At the r2SCAN shifted to the HSE06 gap level, K3SrF7 (Cm) shows a refractive index at long wavelengths of 1.42, an electronic permittivity of 2.03, a refractive index at 589 nm of 1.45, a birefringence at long wavelengths of 0.211, a birefringence at 589 nm of 0.251 and an onset of direct absorption at 1 per μm of 2.86 eV.
According to r2SCAN, rhombohedral RhRu2Zr4 (R-3m) has an elastic constant (C11) of 224 GPa, an elastic constant (C12) of 114 GPa, an elastic constant (C13) of 128 GPa, an elastic constant (C33) of 199 GPa, an elastic constant (C44) of 70.0 GPa and an elastic constant (C14) of 29.4 GPa.
At the r2SCAN level, α-lithium iodate (remark: without LO-TO splitting) shows a top optical phonon of 815 cm⁻¹. When LiIO3 (P63) is measured, the highest zone-centre phonon is 848 cm⁻¹ (single crystal, E1 polar mode, Raman).
According to r2SCAN+rVV10, melt-quenched amorphous 39.9Al2O3-50.3SiO2-9.8MgO (mol%) (remark: a learned potential made the glass) has a harmonic heat capacity (100 K) of 0.248 J/(g K), a harmonic heat capacity (150 K) of 0.415 J/(g K), a harmonic heat capacity (200 K) of 0.558 J/(g K), a harmonic heat capacity (250 K) of 0.677 J/(g K), a harmonic heat capacity (300 K) of 0.774 J/(g K) and a harmonic heat capacity (400 K) of 0.913 J/(g K).
According to r2SCAN, hexagonal Au3Ti2Zr3 (P63/mcm) has a nearest neighbours (Ti–Ti) of 2.56 Å, a nearest neighbours (Ti–Au) of 2.84 Å and a nearest neighbours (Zr–Au) of 2.87 Å.
At the r2SCAN+rVV10 level, CsInNpSe3 (P21/m) shows a spin polarisation of current of 34 %.
According to PBEsol, orthorhombic Al2GaB2Sb5 (Imm2) has an energy of formation of 0.21 eV per atom.
According to LDA (VWN), hexagonal ScRbTe2 (P63/mmc) has a calculated smallest direct gap of 1.278 eV.